DFT results

compound & symmetry & system & functional & remark & result \\
\hline
orthorhombic Sr2ZrO4 & No. 55 & chlorine at the oxygen position (ClO), 4g site at (0.21, 0.05, 0) & r2SCAN with HSE06 band edges & further charges may be stable & number of unpaired electrons in the +1 charge state 0.00; number of unpaired electrons in the 0 charge state 1 \\
tetragonal ZrO2 & No. 137 & interstitial copper (Cu_i) & r2SCAN with HSE06 band edges & further charges may be stable & number of unpaired electrons in the +3 charge state 0.00; number of unpaired electrons in the +2 charge state 1; number of unpaired electrons in the +1 charge state 0.00; number of unpaired electrons in the -1 charge state 0.00 \\
Mg2Si2AsP3 & C2 & V on Mg's site & r2SCAN with HSE06 band edges & - & number of unpaired electrons in the +1 charge state 2; number of unpaired electrons in the 0 charge state 3 \\
Li2Ba2SbAs & P-6m2 & As vacancy & r2SCAN+rVV10 with HSE06 band edges & - & number of unpaired electrons in the +2 charge state 1; number of unpaired electrons in the +1 charge state 0.00; number of unpaired electrons in the 0 charge state 1 \\
cubic BiRhSe & No. 198 & missing rhodium atom (VRh) & r2SCAN with HSE06 band edges & further charges may be stable & number of unpaired electrons in the 0 charge state 1; number of unpaired electrons in the -1 charge state 0.00; number of unpaired electrons in the -2 charge state 1 \\
orthorhombic ordered MgSe0.8S0.2 & No. 71 & interstitial hydrogen (H_i) & r2SCAN with HSE06 band edges & - & number of unpaired electrons in the +1 charge state 0.00; number of unpaired electrons in the 0 charge state 1; number of unpaired electrons in the -1 charge state 0.00 \\
Sr6Pd5O15 & C2 & interstitial H & r2SCAN with HSE06 band edges & - & number of unpaired electrons in the +1 charge state 0.00; number of unpaired electrons in the 0 charge state 1; number of unpaired electrons in the -1 charge state 0.00 \\
triclinic Bi3TaO7 & No. 2 & tantalum self-interstitial (Ta_i) & r2SCAN with HSE06 band edges & further charges may be stable & number of unpaired electrons in the +5 charge state 0.00; number of unpaired electrons in the +4 charge state 1; number of unpaired electrons in the +1 charge state 0.00 \\
hexagonal Dy3AgGeS7 & No. 173 & antimony at the germanium position (SbGe) & r2SCAN with HSE06 band edges & - & number of unpaired electrons in the +1 charge state 0.00; number of unpaired electrons in the 0 charge state 1; number of unpaired electrons in the -1 charge state 0.00 \\
tetragonal CaB2C2 & No. 140 & boron-on-carbon antisite defect (BC) & r2SCAN with HSE06 band edges & further charges may be stable & number of unpaired electrons in the +2 charge state 1; number of unpaired electrons in the 0 charge state 1; number of unpaired electrons in the -1 charge state 0.00 \\
rhombohedral Ca3(BO3)2 & No. 167 & missing boron atom (VB) & r2SCAN with HSE06 band edges & - & number of unpaired electrons in the +2 charge state 1; number of unpaired electrons in the +1 charge state 0.00; number of unpaired electrons in the 0 charge state 1; number of unpaired electrons in the -1 charge state 0.00; number of unpaired electrons in the -2 charge state 1; number of unpaired electrons in the -3 charge state 0.00 \\
2H-CuInO2 & No. 194 & oxygen self-interstitial (O_i) & r2SCAN with HSE06 band edges & - & number of unpaired electrons in the +1 charge state 1; number of unpaired electrons in the 0 charge state 2 \\
orthorhombic BaTi2O5 & No. 62 & niobium at the titanium position (NbTi), crystallographic site 4c, frac. coords. [0.27, 0.25, 0.9] & r2SCAN with HSE06 band edges & - & number of unpaired electrons in the +1 charge state 0.00; number of unpaired electrons in the 0 charge state 1; number of unpaired electrons in the -1 charge state 0.00 \\
rhombohedral ordered Ga0.5Al0.5P & No. 160 & missing aluminum atom (VAl) & r2SCAN with HSE06 band edges & - & number of unpaired electrons in the +3 charge state 0.00; number of unpaired electrons in the +1 charge state 0.00; number of unpaired electrons in the -1 charge state 0.00; number of unpaired electrons in the -2 charge state 1; number of unpaired electrons in the -3 charge state 0.00 \\
tetragonal CuZn2AlS4 & No. 121 & missing aluminum atom (VAl) & r2SCAN with HSE06 band edges & - & number of unpaired electrons in the +2 charge state 1; number of unpaired electrons in the +1 charge state 0.00; number of unpaired electrons in the 0 charge state 1; number of unpaired electrons in the -1 charge state 2; number of unpaired electrons in the -2 charge state 1; number of unpaired electrons in the -3 charge state 0.00 \\
orthorhombic Ba2Ga6O11 & No. 58 & gallium self-interstitial (Ga_i) & r2SCAN with HSE06 band edges & - & number of unpaired electrons in the +3 charge state 0.00; number of unpaired electrons in the +1 charge state 0.00; number of unpaired electrons in the 0 charge state 1 \\
monoclinic Rb2AgAs3Se6 & No. 14 & missing rubidium atom (VRb), 4e site (0.08, 0.11, 0.23) & r2SCAN+rVV10 with HSE06 band edges & - & number of unpaired electrons in the 0 charge state 1; number of unpaired electrons in the -1 charge state 0.00 \\
monoclinic ordered ZnSnAs1.5P0.5 & No. 5 & missing phosphorus atom (VP) & r2SCAN+rVV10 with HSE06 band edges & further charges may be stable & number of unpaired electrons in the 0 charge state 1; number of unpaired electrons in the -1 charge state 0.00 \\
triclinic Rb2Li2SiO4 & No. 2 & missing lithium atom (VLi), lattice site 2i, frac. coords [0.43, 0.19, 0.44] & r2SCAN with HSE06 band edges & further charges may be stable & number of unpaired electrons in the 0 charge state 1; number of unpaired electrons in the -1 charge state 0.00 \\
tetragonal ordered BeSn0.5Si0.5As2 & No. 82 & missing arsenic atom (VAs) & r2SCAN with HSE06 band edges & - & number of unpaired electrons in the +1 charge state 0.00; number of unpaired electrons in the 0 charge state 1; number of unpaired electrons in the -1 charge state 0.00 \\
monoclinic ordered BeSiAs1.5P0.5 & No. 5 & manganese at the beryllium position (MnBe) & r2SCAN with HSE06 band edges & further charges may be stable & number of unpaired electrons in the 0 charge state 5 \\
MgAl2SiN4 & I-42m & C on N's site & r2SCAN with HSE06 band edges & - & number of unpaired electrons in the +2 charge state 1; number of unpaired electrons in the +1 charge state 0.00; number of unpaired electrons in the 0 charge state 1; number of unpaired electrons in the -1 charge state 0.00 \\
rhombohedral CaSi(BO3)2 & No. 148 & lanthanum at the calcium position (LaCa) & r2SCAN with HSE06 band edges & - & number of unpaired electrons in the +1 charge state 0.00; number of unpaired electrons in the 0 charge state 1; number of unpaired electrons in the -1 charge state 0.00; number of unpaired electrons in the -2 charge state 1; number of unpaired electrons in the -3 charge state 0.00 \\
HfO2 & Pca21 & Ce on Hf's site & r2SCAN with HSE06 band edges & further charges may be stable & number of unpaired electrons in the 0 charge state 0.00; number of unpaired electrons in the -1 charge state 1 \\
triclinic Cs3LiTi7O16 & No. 1 & fluorine at the oxygen position (FO), 1a site at (0.15, 0.44, 0.23) & r2SCAN with HSE06 band edges & further charges may be stable; Its formation energy is below zero at every Fermi level, so either the crystal takes up this defect in bulk, or a competing phase that would limit it isn't listed & number of unpaired electrons in the +1 charge state 0.00; number of unpaired electrons in the 0 charge state 1 \\
rhombohedral Na2Ta4O11 & No. 167 & tantalum-on-sodium antisite defect (TaNa) & r2SCAN with HSE06 band edges & further charges may be stable & number of unpaired electrons in the +4 charge state 0.00; number of unpaired electrons in the +3 charge state 1; number of unpaired electrons in the +2 charge state 0.00 \\
rhombohedral AgZr2(PO4)3 & No. 167 & missing oxygen atom (VO), Wyckoff position 36f (0.02, 0.2, 0.2) & r2SCAN with HSE06 band edges & further charges may be stable & number of unpaired electrons in the +2 charge state 0.00; number of unpaired electrons in the 0 charge state 0.00; number of unpaired electrons in the -1 charge state 1 \\
hexagonal Sr4Ta2O9 & No. 176 & tungsten at the tantalum position (WTa) & r2SCAN with HSE06 band edges & - & number of unpaired electrons in the +1 charge state 0.00; number of unpaired electrons in the 0 charge state 1; number of unpaired electrons in the -1 charge state 0.00; number of unpaired electrons in the -2 charge state 1 \\
monoclinic Na5Hf2F13 & No. 12 & sodium-on-hafnium antisite defect (NaHf) & r2SCAN with HSE06 band edges & - & number of unpaired electrons in the 0 charge state 3; number of unpaired electrons in the -1 charge state 2; number of unpaired electrons in the -2 charge state 1; number of unpaired electrons in the -3 charge state 0.00 \\
monoclinic Sr2Hf3O8 & No. 12 & chlorine at the oxygen position (ClO), lattice site 4i, frac. coords [0.4, 0, 0.54] & r2SCAN with HSE06 band edges & further charges may be stable & number of unpaired electrons in the +1 charge state 0.00; number of unpaired electrons in the 0 charge state 1 \\
triclinic Ca5Ge3O11 & No. 2 & oxygen self-interstitial (O_i) & r2SCAN with HSE06 band edges & - & number of unpaired electrons in the +1 charge state 1; number of unpaired electrons in the 0 charge state 0.00; number of unpaired electrons in the -1 charge state 1; number of unpaired electrons in the -2 charge state 0.00 \\
AgNiSbS3 & P212121 & Ni on Sb's site & r2SCAN with HSE06 band edges & - & number of unpaired electrons in the 0 charge state 1; number of unpaired electrons in the -1 charge state 0.00 \\